{"compound": "gamma-magnesium orthogermanate", "method": "r2SCAN", "bulk over shear modulus": 1.62, "longitudinal sound speed [km/s]": 8.58, "transverse sound speed [km/s]": 4.99, "mean sound speed [km/s]": 5.53, "Debye temperature [K]": 764, "minimum lattice thermal conductivity [W/(m K)]": 2.2, "measured": "longitudinal speed of sound 8.54 km/s (spinel, polycrystal), transverse speed of sound 4.9 km/s (spinel, polycrystal)"}